DFT results

According to GFN1-xTB (tight binding), Ge3CSi16 [P1] has a volume of the conventional unit cell of 418.1 Å³, a number of atoms in the cell of 20 and a volume per atom of 20.91 Å³.
According to PBEsol+D3(BJ), Bi2Te2S [R-3m] has a volume of the unit cell (hexagonal axes) of 432.4 Å³, a number of atoms in the cell of 15 and a volume per atom of 28.82 Å³.
According to r²SCAN, Hf2Zr3VN6 [P-62m] has a cell volume (12 atoms) of 137.5 Å³.
According to r²SCAN, BaIr4In2Ge4 [I-42m] has a cell volume of 431.4 Å³, a number of formula units Z of 2 and a volume per atom of 19.61 Å³.